Q: What does PBE give for Sr2In2SnPb (space group P3m1)?
A: The unit cell volume is 201.9 Å³ and the number of formula units Z is 1.

Q: What does PET-MAD-S 1.6+D3(BJ) (machine-learned potential) give for Hg2SnSiP4 (space group Fmm2)?
A: The unit-cell volume is 730.4 Å³, the number of formula units Z is 4 and the volume per atom is 22.83 Å³.

Q: What does MACE-MPA-0+D3(BJ) (machine-learned potential) give for Mg2SiGeO6 (space group Cm)?
A: The unit cell volume is 194.1 Å³, the number of formula units Z is 2 and the volume per atom is 9.703 Å³.

Task: estimate the HSE06 result for IrP3O9 (space group P-1).
Answer: conventional cell volume (26 atoms) 373.9 Å³